Computed values

Crystal  Symmetry  Theory  Result
CsNaIn$_{2}$I$_{4}$  #10  r2SCAN+rVV10  energy above hull 96 meV/atom; cohesive energy 2.61 eV/atom; density 4.27 g/cm³; formation energy with spin-orbit coupling -0.968 eV/atom
CrSbO4  I41md  r2SCAN+U  energy above hull 0.0 meV/atom; density 6.08 g/cm³; formation energy with spin-orbit coupling -1.989 eV/atom
Rb2TcF7  Pmmn  r²SCAN  energy above hull 0.0 meV/atom; cohesive energy 4.11 eV/atom; density 3.70 g/cm³
K₂AgAlAs₂  Ibam  r2SCAN+rVV10  energy above hull 6 meV/atom; cohesive energy 3.06 eV/atom; density 4.07 g/cm³
Rb$_{5}$OBrCl$_{2}$  #71  r2SCAN+rVV10  energy above hull 32 meV/atom; cohesive energy 3.05 eV/atom; density 3.18 g/cm³
BaPb$_{5}$Te$_{6}$  #12  r2SCAN+rVV10  energy above hull 18 meV/atom; cohesive energy 3.47 eV/atom; density 7.52 g/cm³; formation energy with spin-orbit coupling -0.663 eV/atom
C$_{5}$H$_{6}$N$_{4}$  #2  r2SCAN+rVV10  energy above hull 177 meV/atom; cohesive energy 4.82 eV/atom; density 1.51 g/cm³
BaScPuO$_{6}$  #163  r²SCAN  energy above hull 58 meV/atom; cohesive energy 5.96 eV/atom; density 5.80 g/cm³; formation energy with spin-orbit coupling -3.105 eV/atom
Rb$_{2}$Zn$_{2}$Te$_{2}$S  #12  r2SCAN+rVV10  energy above hull 39 meV/atom; cohesive energy 2.85 eV/atom; density 4.53 g/cm³; formation energy with spin-orbit coupling -0.976 eV/atom
AuSn$_{2}$SeS$_{3}$  #166  r2SCAN+rVV10  energy above hull 98 meV/atom; cohesive energy 3.57 eV/atom; density 5.75 g/cm³; formation energy with spin-orbit coupling -0.325 eV/atom
TlCaLaCl$_{6}$  #163  r2SCAN+rVV10  energy above hull 84 meV/atom; cohesive energy 4.26 eV/atom; density 3.37 g/cm³; formation energy with spin-orbit coupling -2.389 eV/atom
AgTiO$_{3}$  #2  r²SCAN  energy above hull 61 meV/atom; cohesive energy 5.21 eV/atom; density 5.47 g/cm³
Tl$_{2}$InGaBr$_{4}$  #10  r2SCAN+rVV10  energy above hull 101 meV/atom; cohesive energy 2.77 eV/atom; density 5.54 g/cm³; formation energy with spin-orbit coupling -0.691 eV/atom
Li3CeBi2Se6  C2/m  r²SCAN  energy above hull 0.0 meV/atom; cohesive energy 3.56 eV/atom; density 5.88 g/cm³
Cs$_{2}$SnTe$_{3}$  #2  r2SCAN+rVV10  energy above hull 5 meV/atom; cohesive energy 2.97 eV/atom; density 4.55 g/cm³; formation energy with spin-orbit coupling -0.876 eV/atom
Na$_{3}$CmCl$_{6}$  #146  r2SCAN+rVV10  energy above hull 31 meV/atom; cohesive energy 3.85 eV/atom; density 3.38 g/cm³; net moment 7 μB per formula unit; formation energy with spin-orbit coupling -2.301 eV/atom
(CH$_{3}$NH$_{3}$)$_{2}$NaRuBr$_{6}$  #12  r2SCAN+rVV10  energy above hull 47 meV/atom; cohesive energy 3.43 eV/atom; density 3.34 g/cm³
Ca$_{2}$ZnBi$_{2}$  #14  r2SCAN+rVV10  energy above hull 17 meV/atom; cohesive energy 3.02 eV/atom; density 6.39 g/cm³; formation energy with spin-orbit coupling -0.756 eV/atom
C$_{18}$H$_{30}$F$_{2}$O$_{2}$P$_{2}$  #2  r2SCAN+rVV10  energy above hull 159 meV/atom; cohesive energy 4.40 eV/atom; density 1.38 g/cm³
ZnPuF$_{5}$  #15  r2SCAN+U  energy above hull 98 meV/atom; density 6.08 g/cm³
Bi2MnGaO6  P1  r2SCAN+U  energy above hull 48 meV/atom; density 8.54 g/cm³; formation energy with spin-orbit coupling -1.607 eV/atom
KCa$_{2}$IO$_{6}$  #31  r²SCAN  energy above hull 0.0 meV/atom; cohesive energy 4.28 eV/atom; density 3.89 g/cm³; formation energy with spin-orbit coupling -1.939 eV/atom
C$_{8}$H$_{12}$N$_{6}$O$_{3}$  #2  r2SCAN+rVV10  energy above hull 154 meV/atom; cohesive energy 4.70 eV/atom; density 1.59 g/cm³
K$_{3}$Ca(PO$_{4}$)$_{2}$  #12  r²SCAN  energy above hull 32 meV/atom; cohesive energy 4.99 eV/atom; density 2.79 g/cm³
cubic perovskite lead hafnate  -  r²SCAN  energy above hull 61 meV/atom; cohesive energy 6.26 eV/atom; density 10.21 g/cm³; formation energy with spin-orbit coupling -2.648 eV/atom
Cd2UF8  I-42m  r2SCAN+U  energy above hull 33 meV/atom; density 6.29 g/cm³
C$_{20}$H$_{16}$N$_{6}$O$_{8}$S$_{2}$  #2  r2SCAN+rVV10  energy above hull 316 meV/atom; cohesive energy 5.01 eV/atom; density 1.74 g/cm³
TaTeBr$_{9}$  #11  r2SCAN+rVV10  energy above hull 5 meV/atom; cohesive energy 2.95 eV/atom; density 4.74 g/cm³; formation energy with spin-orbit coupling -0.745 eV/atom
YCmCl$_{6}$  #5  r2SCAN+rVV10  energy above hull 68 meV/atom; cohesive energy 4.64 eV/atom; density 3.69 g/cm³; net moment 7 μB per formula unit; formation energy with spin-orbit coupling -2.589 eV/atom
C$_{11}$H$_{9}$ClN$_{4}$OS$_{2}$  #2  r2SCAN+rVV10  energy above hull 331 meV/atom; cohesive energy 4.84 eV/atom; density 1.62 g/cm³
CsSrNp2O7  P4/mmm  r²SCAN  energy above hull 96 meV/atom; cohesive energy 5.88 eV/atom; density 6.72 g/cm³; formation energy with spin-orbit coupling -3.098 eV/atom
Rb$_{5}$CrCl$_{8}$  #65  r2SCAN+U+rVV10  energy above hull 58 meV/atom; density 2.43 g/cm³